Computed values

## NbTiC [#129]
PBEsol+DMFT results
electronic specific heat coefficient: 5.181 mJ/(mol K²)

## ZrV$_{2}$B$_{2}$ [#139]
PBEsol+DMFT results
electronic specific heat coefficient: 7.050 mJ/(mol K²)

## NbIrAgAl [#131]
PBEsol+DMFT results
electronic specific heat coefficient: 5.656 mJ/(mol K²)

## TiPt$_{4}$Al [#65], +1% (001) biaxial strain
PBEsol+DMFT results
electronic specific heat coefficient: 6.516 mJ/(mol K²)

## OsPd$_{8}$ [#139]
PBEsol+DMFT results
electronic specific heat coefficient: 26.532 mJ/(mol K²)

## MgPtNiZn [#119]
PBEsol+DMFT results
electronic specific heat coefficient: 3.140 mJ/(mol K²)

## AuNiSn$_{4}$ [#119]
PBEsol+DMFT results
electronic specific heat coefficient: 7.758 mJ/(mol K²)

## B2 iron monosilicide (FeSi), -1.5% strain applied along the [001] axis
PBEsol+DMFT results
electronic specific heat coefficient: 1.636 mJ/(mol K²)
measured: FeSi (cubic, P213): Sommerfeld coefficient = 5.1 mJ/(mol K²) (linear term below 0.1 K, from defect-induced carriers)

## HfNbAu [#129], (100) surface plane, d$_{slab}$ = 3.4 Å
PBEsol+DMFT results
electronic specific heat coefficient: 5.676 mJ/(mol K²)

## MgCu$_{2}$WN$_{4}$ [#121], -1.5% strain applied along the [100] axis
PBEsol+DMFT results
electronic specific heat coefficient: 9.696 mJ/(mol K²)

## ordered Ta$_{0.375}$Nb$_{0.625}$ [#123]
PBEsol+DMFT results
electronic specific heat coefficient: 3.706 mJ/(mol K²)

## RuCo$_{2}$Ni$_{2}$ [#12], (100) surface plane, d$_{slab}$ = 3.6 Å
PBEsol+DMFT results
electronic specific heat coefficient: 87.35 mJ/(mol K²)